formula & symmetry & theory & result \\
\hline
HfNi$_2$Sb (hafnium nickel antimonide) & P6$_3$/mmc, hexagonal & DFT-PBEsol & unit cell volume 122.2 Å³; number of atoms in the cell 8; volume per atom 15.28 Å³ \\
KAgH$_3$ (potassium silver hydride) & I4/mmm, tetragonal & DFT-PBEsol & unit cell volume (Z = 4) 254.6 Å³ \\
Lu3ScOs8 & P3m1 & PET-OMat-S (machine-learned potential) & unit cell volume (Z = 1) 209.2 Å³ \\
Cu$_2$InGaSe$_4$ (copper indium gallium selenide) & I$\bar{4}$2m, tetragonal & r2SCANh & unit cell volume 368.8 Å³; number of formula units Z 2; volume per atom 23.05 Å³ \\
ZrMnO$_4$ (zirconium manganese oxide) & P2$_1$/c, monoclinic & PET-OMat-S (machine-learned potential) & unit cell volume 136.6 Å³; number of atoms in the cell 12 \\
Sr$_3$Ru$_2$Se$_7$ (strontium ruthenium selenide) & I4/mmm, tetragonal & DFT-PBEsol & unit cell volume (Z = 2) 567.1 Å³ \\
antiperovskite Ni$_3$CdC & - & DFT-PBEsol & unit cell volume (Z = 1) 55.15 Å³ \\
MnFeNi6 & P4/mmm & DFT-PBEsol & unit cell volume (Z = 1) 85.84 Å³ \\
B1 niobium carbide & - & DFT-PBEsol & unit cell volume 88.44 Å³; number of atoms in the cell 8 \\
Ta$_3$Nb$_3$As$_3$Sb$_2$P & C2, monoclinic & DFT-r2SCAN & unit cell volume 442.9 Å³; number of atoms in the cell 24; volume per atom 18.45 Å³ \\
LiGe$_6$(BF$_4$)N$_6$F$_6$ & P2$_1$, monoclinic & vdW-DF-cx & unit cell volume 668.6 Å³; number of formula units Z 2; volume per atom 13.93 Å³ \\
Ga$_2$AlPAs$_2$ & Cm, monoclinic & GFN1-xTB (tight binding) & unit cell volume (Z = 2) 272.4 Å³ \\